1. MgZn7O8 (Pm): PBE unit cell volume 196.9 Å³, number of formula units Z 1
2. AgAsS (Pnma): r2SCAN unit-cell volume 281.0 Å³, number of atoms in the cell 12
3. CdMg3Te4 (Pmm2): r2SCAN unit cell volume 272.8 Å³, number of formula units Z 1
4. Mo3Ni2 (C2/m): PBE unit cell volume 137.3 Å³, number of formula units Z 2